At the r2SCAN+rVV10 shifted to the HSE06 gap level, C$_{16}$H$_{12}$ClFN$_{2}$ (P-1) shows a n$_{∞}$ of 1.84, an electronic contribution to the dielectric constant of 3.38, a refractive index at 589 nm of 1.91, a birefringence Δn at long wavelengths of 0.239, a birefringence (λ = 589 nm) of 0.295 and a photon energy at which the direct absorption coefficient reaches 1 μm⁻¹ of 2.74 eV.